Computed values

When RuZn₃ in I4/mmm, #139 is calculated with r²SCAN, the fractional change in magnetic moment per fractional change in volume is 2.14 and the bulk modulus is 151 GPa.
When CaLa₄Y in P4/mmm, #123 is calculated with r²SCAN, the fractional change in magnetic moment per fractional change in volume is 1.94 and the bulk modulus is 23.8 GPa.
When Y₁₂Ru₆In in Im3̄, #204 is calculated with r²SCAN, the fractional change in magnetic moment per fractional change in volume is 5.22 and the bulk modulus is 60.2 GPa.
We ran r²SCAN on Hf₅Fe₄Zn in P4/mmm, #123 and found that its fractional change in magnetic moment per fractional change in volume is 3.20 and its bulk modulus is 141 GPa.
When SrMnOS in Cmc2₁, #36 is calculated with r²SCAN, the fractional change in magnetic moment per fractional change in volume is 0.18 and the bulk modulus is 64.3 GPa.
When Ti₅Pt₆Zn in Immm, #71 is calculated with r²SCAN, the fractional change in magnetic moment per fractional change in volume is 0.81 and the bulk modulus is 206 GPa.
When cubic Laves phase EuPd₂ is calculated with r²SCAN, the fractional change in magnetic moment per fractional change in volume is -0.01 and the bulk modulus is 103 GPa.